Calculated properties

At the r2SCAN with HSE06 band edges level, a substitutional F impurity at the O site in LN-type ZnTiO3 (remark: further charges may be stable) shows an ε(+/0) − E_v of 3.77 eV and an E_c − ε(+/0) of 0.80 eV. At the r2SCAN+rVV10 with HSE06 band edges level, a substitutional F impurity at the S site in triclinic ZnIn2Se2S2 in P1, No. 1 (site 1a at 0.62 0.09 0.75) (remark: further charges may be stable) shows an ε(+/-) − E_v of 1.50 eV and an E_c − ε(+/-) of 0.68 eV. According to DD-RSH-CAM, Se on As's site in Ca3Ge2As4 in P21/c (site 4e at 0.0 0.56 0.75) (remark: further charges may be stable) has an ε(+/-) − E_v of 1.16 eV and an E_c − ε(+/-) of 0.10 eV. According to r2SCAN with HSE06 band edges, H in an interstitial position in orthorhombic MgSn2O3 in Pnma, No. 62 has an ε(+/-) − E_v of 1.01 eV and an E_c − ε(+/-) of 0.62 eV. According to HSE06, a substitutional Si impurity at the Al site in monoclinic Cu3GaAl2Se6 in C2, No. 5 (site 2a at 0 0.5 0) has an ε(+/-) − E_v of 1.77 eV and an E_c − ε(+/-) of 0.14 eV. At the HSE06 level, an As self-interstitial in orthorhombic K2LiInAs2 in Cmce, No. 64 shows an ε(+/0) − E_v of 0.75 eV, an E_c − ε(+/0) of 0.66 eV, an ε(0/-) − E_v of 0.87 eV and an E_c − ε(0/-) of 0.54 eV. According to DD-RSH-CAM, a substitutional H impurity at the S site in sphalerite (ZnS) has an ε(+/-) − E_v of 3.06 eV and an E_c − ε(+/-) of 1.02 eV. At the r2SCAN+rVV10 with HSE06 band edges level, a substitutional vanadium impurity at the Zn site in monoclinic HgZn2Se3 in Cc, No. 9 (site 4a at 0.0 0.42 0.0) (remark: further charges may be stable) shows an ε(+/0) − E_v of 1.30 eV and an E_c − ε(+/0) of 0.14 eV. According to HSE06, a complex of a substitutional Mg impurity at the Al site and a substitutional Ti impurity at the Al site in sapphire (Al2O3) has an ε(+/0) − E_v of 0.32 eV, an E_c − ε(+/0) of 7.79 eV, an ε(0/-) − E_v of 4.54 eV, an E_c − ε(0/-) of 3.57 eV, an ε(-/2-) − E_v of 6.81 eV and an E_c − ε(-/2-) of 1.30 eV. According to r2SCAN+rVV10 with HSE06 band edges, a substitutional F impurity at the Se site in rhombohedral HgIn4As4Se in R3m, No. 160 has an ε(+/0) − E_v of 0.30 eV and an E_c − ε(+/0) of 0.00 eV. According to HSE06, interstitial Pt in Rb2PtCl6 in Fm-3m has an ε(2+/+) − E_v of 1.70 eV, an E_c − ε(2+/+) of 1.45 eV, an ε(+/0) − E_v of 2.37 eV, an E_c − ε(+/0) of 0.79 eV, an ε(0/-) − E_v of 2.62 eV and an E_c − ε(0/-) of 0.53 eV. According to DD-RSH-CAM, Se vacancy in chalcopyrite AgAlSe2 in I-42d has an ε(2+/0) − E_v of 1.34 eV, an E_c − ε(2+/0) of 1.58 eV, an ε(0/-) − E_v of 2.36 eV, an E_c − ε(0/-) of 0.55 eV, an ε(-/2-) − E_v of 2.90 eV and an E_c − ε(-/2-) of 0.01 eV. According to HSE06, Mo in an interstitial position in cubic Sc2O3 (remark: further charges may be stable) has an ε(3+/2+) − E_v of 2.91 eV, an E_c − ε(3+/2+) of 2.81 eV, an ε(2+/+) − E_v of 3.04 eV, an E_c − ε(2+/+) of 2.68 eV, an ε(+/0) − E_v of 4.32 eV and an E_c − ε(+/0) of 1.40 eV. According to HSE06, Rh vacancy in delafossite CuRhO2 in R-3m (remark: further charges may be stable) has an ε(0/-) − E_v of 0.87 eV, an E_c − ε(0/-) of 1.39 eV, an ε(-/2-) − E_v of 1.19 eV, an E_c − ε(-/2-) of 1.06 eV, an ε(2-/3-) − E_v of 1.56 eV and an E_c − ε(2-/3-) of 0.69 eV. At the DD-RSH-CAM level, a missing S atom in orthorhombic BaSnS3 in Pnma, No. 62 (site 4c at 0.34 0.25 0.5) (remark: further charges may be stable) shows an ε(2+/0) − E_v of 1.52 eV and an E_c − ε(2+/0) of 0.50 eV. According to HSE06, a substitutional Ni impurity at the In site in InVO4-III has an ε(+/0) − E_v of 0.68 eV, an E_c − ε(+/0) of 4.03 eV, an ε(0/-) − E_v of 1.32 eV and an E_c − ε(0/-) of 3.40 eV. According to r2SCAN+rVV10 with HSE06 band edges, a substitutional N impurity at the Te site in orthorhombic Sc2Te3 in Fddd, No. 70 (site 16e at 0.38 0.12 0.12) has an ε(0/-) − E_v of 0.01 eV and an E_c − ε(0/-) of 0.59 eV. At the HSE06 level, Sr on Rb's site in Rb2Pd3Se4 in Fddd (remark: further charges may be stable) shows an ε(+/0) − E_v of 1.52 eV and an E_c − ε(+/0) of 0.11 eV. According to HSE06, a missing S atom in orthorhombic Er2HfS5 in Pnma, No. 62 (site 8d at 0.1 0.04 0.66) (remark: further charges may be stable; 4f levels left out) has an ε(2+/+) − E_v of 1.72 eV and an E_c − ε(2+/+) of 0.36 eV. According to r2SCAN with HSE06 band edges, a substitutional Li impurity at the Cd site in rhombohedral HgCd2O3 in R-3m, No. 166 has an ε(0/-) − E_v of 0.15 eV and an E_c − ε(0/-) of 1.17 eV. At the HSE06 level, a missing Ge atom in orthorhombic Mg2GeSiN4 in Pmn21, No. 31 shows an ε(-/2-) − E_v of 2.40 eV, an E_c − ε(-/2-) of 1.57 eV, an ε(2-/3-) − E_v of 2.53 eV, an E_c − ε(2-/3-) of 1.44 eV, an ε(3-/4-) − E_v of 3.34 eV and an E_c − ε(3-/4-) of 0.63 eV. At the r2SCAN with HSE06 band edges level, a substitutional Li impurity at the Mg site in triclinic Mg2B2O5 (site 2i at 0.27 0.63 0.9) (remark: further charges may be stable) shows an ε(0/-) − E_v of 1.90 eV and an E_c − ε(0/-) of 5.28 eV. At the r2SCAN with HSE06 band edges level, a substitutional Al impurity at the C site in cubic Sc4C3 in I-43d, No. 220 shows an ε(0/-) − E_v of 0.11 eV and an E_c − ε(0/-) of 0.90 eV. At the HSE06 level, a substitutional As impurity at the S site in rhombohedral KPt2S3 in R-3m, No. 166 shows an ε(+/0) − E_v of 0.43 eV, an E_c − ε(+/0) of 1.69 eV, an ε(0/-) − E_v of 1.00 eV and an E_c − ε(0/-) of 1.12 eV. At the r2SCAN with HSE06 band edges level, a substitutional F impurity at the O site in monoclinic SrAl2O4 in P21, No. 4 (site 2a at 0.1 0.51 0.73) shows an ε(+/-) − E_v of 5.30 eV and an E_c − ε(+/-) of 0.66 eV. According to r2SCAN with HSE06 band edges, a substitutional Ho impurity at the Ca site in orthorhombic CaAgSb in Pnma, No. 62 (remark: further charges may be stable; 4f levels left out) has an ε(+/0) − E_v of 0.40 eV and an E_c − ε(+/0) of 0.02 eV. At the HSE06 level, Ni in an interstitial position in amorphous hafnium-silicon-oxygen (16.7 at.% Hf, 16.7 at.% Si and 66.7 at.% O) (mean over sites) (remark: this method failed its lab check; a learned potential made the glass) shows an ε(2+/+) − E_v of 3.00 eV, an E_c − ε(2+/+) of 2.94 eV, an ε(+/0) − E_v of 4.64 eV and an E_c − ε(+/0) of 1.30 eV. At the HSE06 level, a substitutional K impurity at the Ba site in walstromite (BaCa2Si3O9) (remark: further charges may be stable) shows an ε(+/0) − E_v of 0.49 eV, an E_c − ε(+/0) of 6.02 eV, an ε(0/-) − E_v of 0.93 eV and an E_c − ε(0/-) of 5.58 eV. At the r2SCAN+rVV10 with HSE06 band edges level, In vacancy in CdInPS in R3m (remark: further charges may be stable) shows an ε(2-/3-) − E_v of 1.40 eV and an E_c − ε(2-/3-) of 0.18 eV. At the r2SCAN with HSE06 band edges level, H in an interstitial position in orthorhombic GaAl3N4 in Pmn21, No. 31 shows an ε(+/-) − E_v of 3.14 eV and an E_c − ε(+/-) of 1.83 eV. At the PBE0 level, a complex of a substitutional Al impurity at the Zr site and a substitutional La impurity at the Hf site in HfZrO4 in Pc, No. 7 (an ordered alloy) (remark: the host may rearrange around Al_Zr–La_Hf(0)) shows an ε(0/2-) − E_v of 1.91 eV. At the r2SCAN level, a missing O atom in monoclinic Ga2O3 shows an ε(2+/0) − E_v of 1.80 eV.